Simulation summary

orthorhombic ZnInON in #26 was studied in r2SCAN, where its spontaneous polarisation equals 94.7 μC/cm2, its upper bound on the polarization switching barrier equals 48.0 meV atom⁻¹, its polar double-well depth (upper bound) equals 48.0 meV atom⁻¹, its upper bound on the theoretical polarization switching field equals 16.1 MV/cm and its energy of the nonpolar reference structure relative to the polar phase equals 48.0 meV atom⁻¹.